Task: estimate the DFT-r2SCAN result for a (001)-oriented surface of Bi2Mo3O12 (dibismuth trimolybdenum dodecaoxide) in No. 14 (top layer O, then Bi (out of BiO), O (out of BiO), O, MoO2 and O).
Answer: out-of-plane displacement of outer oxygen atoms (positive away from the slab centre) -0.11 Å

Task: estimate the DFT-r2SCAN result for Na2Hg2PoO6 in C2/m.
Answer: calculated direct band gap with SOC 2.09 eV

Task: estimate the DFT-HSE06 result for the point defect La_Zn in PdZnLa2O6 in No. 14 (remark: further charges may be stable).
Answer: trap level Et − Ev (+1/0) 2.50 eV and trap depth Ec − Et (+1/0) 0.44 eV

Task: estimate the DFT-r2SCAN result for ZnAu4Y2Si3 in No. 115.
Answer: 3p orbital population per Si atom (occupied states) 3.3 and DOS-weighted average of E − EF over occupied Si 3p states -3.89 eV

Task: estimate the r2SCAN+U result for Mo20O49 in P1.
Answer: total magnetic moment per atom 0.03 μB/atom

Q: What does r2SCAN+rVV10 give for NiCo3Te8 in R-3m?
A: The DOS at EF with SOC is 0.37 per eV per atom.

Q: What does r2SCAN+rVV10 with HSE06 band edges give for the point defect F_S in InSbS3 in No. 62 (site 4c at 0.31 0.25 0.21) (remark: further charges may be stable)?
A: The trap level Et − Ev (+1/−1) is 1.66 eV and the trap depth Ec − Et (+1/−1) is 0.48 eV.

Q: What does r2SCAN+rVV10 and r2SCAN give for TlSmTe2 in R-3m?
A: The electron polaron coupling constant α is 1.63, the conduction-band polaron binding energy is 26 meV, the electron polaron effective mass is 0.87 mₑ, the Fröhlich electron-phonon coupling parameter for holes is 0.813, the polaron binding energy Ep (holes) is 13 meV and the polaron effective mass mp* (holes) is 0.23 mₑ.

Q: What does r2SCAN+rVV10 give for a-Sn0.39In0.38Hf0.23O1.81 (remark: a learned potential made the glass)?
A: The ρ is 7.309 g/cc, the tensile modulus is 123.475 GPa, the mean cation coordination number is 5.870, the avg. bond length is 2.108 Å and the ΔE_form is -2.234 eV atom⁻¹.

Q: What does DFT-r2SCAN give for BeMgS2 in No. 8?
A: The energy above the convex hull is 82 meV atom⁻¹, the E_coh per atom is 4.22 eV atom⁻¹ and the mass density is 2.22 g/cc.

Task: estimate the DFT-r2SCAN result for Cr2As in No. 129.
Answer: ħω_p 2.93 eV, r.m.s. Fermi speed 3.23 ×10⁵ m/s, ρ·λ 19.2 ×10⁻¹⁶ Ω m², lowest free-carrier plasma energy 2.76 eV, ωp,max 3.01 eV and ρ0λ along the best axis 18.9 ×10⁻¹⁶ Ω m²

Q: What does DFT-HSE06 give for the point defect H_i in α-triphosphorus pentanitride in No. 15?
A: The trap level Et − Ev (+1/−1) is 2.60 eV and the trap depth Ec − Et (+1/−1) is 2.45 eV.